According to DFT-r2SCAN, L12 CrPt3 has a constant-volume heat capacity (Cv, 50 K) of 35.6 J/(mol K), a constant-volume heat capacity (Cv, 100 K) of 71.2 J/(mol K), a constant-volume heat capacity (Cv, 200 K) of 90.8 J/(mol K), a constant-volume heat capacity (Cv, 298 K) of 95.6 J/(mol K), a constant-volume heat capacity (Cv, 600 K) of 98.8 J/(mol K) and a constant-volume heat capacity (Cv, 1000 K) of 99.2 J/(mol K).
According to DFT-r2SCAN, CaPdGa6 [P4/mmm] has a distance to the convex hull of 0.0 meV per atom, a cohesive energy of 3.35 eV atom⁻¹, a density of states at the Fermi energy of 0.26 per eV per atom, an unrenormalized Sommerfeld coefficient γ_0 of 4.96 mJ/(mol K²) and a mass per unit volume of 6.25 g/cm^3.
According to r2SCAN+rVV10, gallium bismuthide (GaBi) [P4/nmm, #129] has a distance to the convex hull of 133 meV per atom, a cohesive energy of 2.66 eV atom⁻¹, a density of states at the Fermi energy of 0.48 per eV per atom, an unrenormalized Sommerfeld coefficient γ_0 of 2.24 mJ/(mol K²), a mass per unit volume of 8.88 g/cm^3 and a formation energy with SOC of 0.142 eV atom⁻¹.
At the DFT-r2SCAN level, barium metaniobate (BaNb2O6) [C222_1, #20] shows a vibrational entropy at 50 K of 17.1 J/(mol K), a vibrational entropy at 100 K of 54.9 J/(mol K), a vibrational entropy at 200 K of 130.5 J/(mol K), a vibrational entropy at 298 K of 193.5 J/(mol K), a vibrational entropy at 600 K of 329.4 J/(mol K) and a vibrational entropy at 1000 K of 438.3 J/(mol K).
At the DFT-r2SCAN level, Er7Au2Te2 [C2/m, #12] shows a distance to the convex hull of 0.0 meV per atom, a density of states at the Fermi energy of 0.55 per eV per atom, an unrenormalized Sommerfeld coefficient γ_0 of 14.3 mJ/(mol K²), a mass per unit volume of 10.24 g/cm^3, a total magnetic moment without the 4f contribution of 1 μB per formula unit and a formation energy with SOC of -0.966 eV atom⁻¹.
According to PBEsol+DMFT, the (001) IrRh8 surface [I4/mmm, #139] (3.8 Å film) has an electronic specific-heat coefficient γ of 70.254 mJ/(mol K²).
According to DFT-r2SCAN, SmAgAs2 [P4/nmm, #129] has a distance to the convex hull of 14 meV per atom, a density of states at the Fermi energy of 0.20 per eV per atom, an unrenormalized Sommerfeld coefficient γ_0 of 1.88 mJ/(mol K²) and a mass per unit volume of 8.01 g/cm^3.
According to r2SCAN, harmonic, at constant volume, VSbO5 [C2/c, #15] has a harmonic vibrational heat capacity at 298 K calculated with r2SCAN of 124.6 J/(mol K).
According to r2SCAN, harmonic, BiGaO3 [Pmc2_1, #26] has a first phonon band gap edge ratio from r2SCAN (upper/lower, 1 when there is no gap) of 1, a zero-point energy (r2SCAN) of 59.1 meV per atom and a r2SCAN phonon entropy S_ph(298 K) of 115.0 J/(mol K).
When GeTe (R3m) is measured, the cohesive energy is 589 kJ/mol, or 3.05 eV per atom (heats of formation), the Sommerfeld coefficient is 1.32 mJ/(mol K²) (low-temperature calorimetry), the density is 6.2 g/cm³ (approximate) and the formation enthalpy is -33.5 kJ/mol. According to r2SCAN+rVV10, germanium monotelluride (GeTe) [P3m1, #156] has a distance to the convex hull of 95 meV per atom, a cohesive energy of 3.26 eV atom⁻¹, a density of states at the Fermi energy of 0.10 per eV per atom, an unrenormalized Sommerfeld coefficient γ_0 of 0.48 mJ/(mol K²), a mass per unit volume of 5.38 g/cm^3 and a formation energy with SOC of 0.032 eV atom⁻¹.
According to DFT-r2SCAN, Ca2LaSi4 [Immm, #71] has a distance to the convex hull of 3 meV per atom, a cohesive energy of 4.47 eV atom⁻¹, a density of states at the Fermi energy of 0.41 per eV per atom, an unrenormalized Sommerfeld coefficient γ_0 of 6.72 mJ/(mol K²) and a mass per unit volume of 3.47 g/cm^3.
According to DFT-r2SCAN, lead fluoride sulfate (Pb2(SO4)F2) [C2/c, #15] has a vibrational entropy at 50 K of 41.4 J/(mol K), a vibrational entropy at 100 K of 101.7 J/(mol K), a vibrational entropy at 200 K of 191.7 J/(mol K), a vibrational entropy at 298 K of 256.5 J/(mol K), a vibrational entropy at 600 K of 388.8 J/(mol K) and a vibrational entropy at 1000 K of 496.8 J/(mol K).
According to DFT-r2SCAN, Np3HfZr2N6 [C2/m, #12] has a distance to the convex hull of 0.0 meV per atom, a cohesive energy of 6.76 eV atom⁻¹, a density of states at the Fermi energy of 0.43 per eV per atom, an unrenormalized Sommerfeld coefficient γ_0 of 12.1 mJ/(mol K²), a mass per unit volume of 11.97 g/cm^3 and a formation energy with SOC of -1.791 eV atom⁻¹.
According to DFT-r2SCAN, Cu6Sn5 with 4 of 12 Cu atoms replaced by Ag has a relative volume of formation of -3.19 %, a heat of formation (ΔH_form) of -0.00126 eV/atom and a decomposition energy (compound minus competing phases) of 0.039 eV/atom.
According to PBEsol+DMFT, Ni2TeSe3 [R-3m, #166] has an electronic specific-heat coefficient γ of 9.210 mJ/(mol K²).
Measurements on Ti2O3 (R-3c) find a heat capacity of 95.92 J/(mol K) (298 K). According to r2SCAN, quasi-harmonic to first order, at constant pressure, with the electrons' part, if any, Th2S3-type titanium sesquioxide (Ti2O3) has a C_p(300 K) from r2SCAN of 91.0 J/(mol K).
At the r2SCAN+rVV10 level, Ba3Zn2Bi4 [C2/m, #12] shows a distance to the convex hull of 78 meV per atom, a cohesive energy of 2.97 eV atom⁻¹, a density of states at the Fermi energy of 0.44 per eV per atom, an unrenormalized Sommerfeld coefficient γ_0 of 9.27 mJ/(mol K²), a mass per unit volume of 7.52 g/cm^3 and a formation energy with SOC of -0.725 eV atom⁻¹.
According to DFT-r2SCAN, Ti3As [I-4, #82] has a distance to the convex hull of 0.0 meV per atom, a cohesive energy of 4.97 eV atom⁻¹, a density of states at the Fermi energy of 0.60 per eV per atom, an unrenormalized Sommerfeld coefficient γ_0 of 5.72 mJ/(mol K²) and a mass per unit volume of 5.55 g/cm^3.
According to PBEsol+DMFT, TiCoGe [P-62m, #189] (+2.4% biaxial strain in the (0001) plane) has an electronic specific-heat coefficient γ of 9.837 mJ/(mol K²).
At the PET-OMAD-S (machine-learned potential) level, Al4PAs3 [P-4m2, #115] shows a lowest zone-center optical phonon frequency (negative if imaginary) of 78.03 cm⁻¹, an α_V/3 (300 K) of 3.646 ppm/K, a Grüneisen γ(300 K) of 0.477, an isobaric heat capacity C_p at T = 300 K of 174.88 J/(mol K) and an entropy S at T = 298.15 K of 212.56 J/(mol K).
At the r2SCAN+U level, Ba3Bi2FeO9 [P-3m1, #164] shows a distance to the convex hull of 12 meV per atom, a density of states at the Fermi energy of 0.08 per eV per atom, an unrenormalized Sommerfeld coefficient γ_0 of 2.7 mJ/(mol K²), a mass per unit volume of 7.64 g/cm^3 and a formation energy with SOC of -2.072 eV atom⁻¹.
At the r2SCAN+rVV10 level, La6BiP2Te3 [C2/m, #12] shows a distance to the convex hull of 18 meV per atom, a cohesive energy of 5.33 eV atom⁻¹, a density of states at the Fermi energy of 0.38 per eV per atom, an unrenormalized Sommerfeld coefficient γ_0 of 10.7 mJ/(mol K²), a mass per unit volume of 6.42 g/cm^3 and a formation energy with SOC of -1.786 eV atom⁻¹.
According to DFT-r2SCAN, Ni2Al3 with 2 of 12 Al atoms replaced by Ga has a relative volume of formation of -4.17 %, a heat of formation (ΔH_form) of -0.611 eV/atom and a decomposition energy (compound minus competing phases) of -0.0059 eV/atom.
According to PBEsol+DMFT, Ti3Cu4 [I4/mmm, #139] has an electronic specific-heat coefficient γ of 16.149 mJ/(mol K²).
At the DFT-r2SCAN level, Zr2Pt2AlSb [I-42d] shows a constant-volume heat capacity (Cv, 50 K) of 40.2 J/(mol K), a constant-volume heat capacity (Cv, 100 K) of 93.0 J/(mol K), a constant-volume heat capacity (Cv, 200 K) of 130.2 J/(mol K), a constant-volume heat capacity (Cv, 298 K) of 140.4 J/(mol K), a constant-volume heat capacity (Cv, 600 K) of 147.0 J/(mol K) and a constant-volume heat capacity (Cv, 1000 K) of 148.8 J/(mol K).
According to r2SCAN+rVV10, InAsS [P2_1/m, #11] has a constant-volume heat capacity (Cv, 50 K) of 26.1 J/(mol K), a constant-volume heat capacity (Cv, 100 K) of 49.5 J/(mol K), a constant-volume heat capacity (Cv, 200 K) of 66.3 J/(mol K), a constant-volume heat capacity (Cv, 298 K) of 70.8 J/(mol K), a constant-volume heat capacity (Cv, 600 K) of 73.8 J/(mol K) and a constant-volume heat capacity (Cv, 1000 K) of 74.4 J/(mol K).
According to DFT-r2SCAN, K3Sc3SnS8 [R-3m, #166] has a constant-volume heat capacity (Cv, 50 K) of 81 J/(mol K), a constant-volume heat capacity (Cv, 100 K) of 206 J/(mol K), a constant-volume heat capacity (Cv, 200 K) of 314 J/(mol K), a constant-volume heat capacity (Cv, 298 K) of 344 J/(mol K), a constant-volume heat capacity (Cv, 600 K) of 366 J/(mol K) and a constant-volume heat capacity (Cv, 1000 K) of 372 J/(mol K).
At the PBEsol+DMFT level, La4CoPdN4 [Cmmm] shows an electronic specific-heat coefficient γ of 100.0 mJ/(mol K²).
According to PBEsol+DMFT, Ti3S [Cmcm] has an electronic specific-heat coefficient γ of 8.200 mJ/(mol K²).
At the DFT-r2SCAN level, Pd5SbAs [P4/mmm, #123] shows a distance to the convex hull of 13 meV per atom, a cohesive energy of 4.10 eV atom⁻¹, a density of states at the Fermi energy of 0.67 per eV per atom, an unrenormalized Sommerfeld coefficient γ_0 of 10.99 mJ/(mol K²), a mass per unit volume of 10.53 g/cm^3 and a formation energy with SOC of -0.396 eV atom⁻¹.
At the DFT-r2SCAN level, Hf3ZrRh2 [P4mm, #99] shows a distance to the convex hull of 10 meV per atom, a cohesive energy of 6.57 eV atom⁻¹, a density of states at the Fermi energy of 0.69 per eV per atom, an unrenormalized Sommerfeld coefficient γ_0 of 9.72 mJ/(mol K²), a mass per unit volume of 12.29 g/cm^3 and a formation energy with SOC of -0.635 eV atom⁻¹.
According to PBEsol+DMFT at 600 K with a fixed double counting, Ti10FeSb5 [I422, #97] has a minimum of the magnetic-ion character at the VBM and at the CBM (DMFT, 0 if gapless or if the gap is set by a wide band) of 0.00 % and an electronic heat capacity coefficient by DMFT of 47.8 mJ/(mol K²).